OFR2 gives Zr3Au2In (space group P4/mmm) a volume of the conventional unit cell of 119.4 Å³, a number of atoms in the cell of 6 and a volume per atom of 19.90 Å³.

DFT-r2SCAN predicts that NaAgScInO$_4$ (space group P2$_1$/m) has a volume of the conventional unit cell of 210.2 Å³ and a number of formula units Z of 2.